KInSe2 in I4/mcm was studied in PBEsol, where its unit cell volume (16 atoms) equals 444.2 Å³. Within PET-OMat-S (machine-learned potential), Hf6NiGa2 in P-62m is found to have a unit cell volume (Z = 1) of 174.3 Å³ and a volume per atom of 19.37 Å³. BaSrPt in Pnma was studied in r²SCAN, where its unit cell volume equals 401.3 Å³ and its number of formula units Z equals 4. Within r2SCAN+rVV10, Pu2AsI2 in P-3m1 is found to have a unit cell volume (Z = 1) of 167.0 Å³ and a volume per atom of 33.41 Å³. Within PBE, PbGe in P63mc is found to have a unit cell volume of 134.4 Å³ and a number of atoms in the cell of 4. Within HSE06, Rb2CdGeSe4 in I-4 is found to have a unit cell volume of 528.1 Å³ and a number of atoms in the cell of 16. ZnAlB4 in P6/mmm was studied in PBEsol, where its unit cell volume (Z = 1) equals 52.01 Å³ and its volume per atom equals 8.668 Å³. Ti2RuAl in P4/mmm was studied in r²SCAN, where its unit cell volume equals 60.53 Å³, its number of atoms in the cell equals 4 and its volume per atom equals 15.13 Å³. Within r²SCAN, InNbO4 in Cc is found to have a unit cell volume of 587.3 Å³, a number of formula units Z of 8 and a volume per atom of 12.24 Å³. Within r²SCAN, Fe3Si in Pm-3n is found to have a unit cell volume of 93.20 Å³, a number of atoms in the cell of 8 and a volume per atom of 11.65 Å³. Within r2SCAN+rVV10, perovskite NdGaO3 is found to have a unit cell volume of 229.2 Å³ and a number of formula units Z of 4. CdMnTi2O6 in R3 was studied in RPBE, where its unit cell volume (hexagonal axes, Z = 3) equals 358.3 Å³.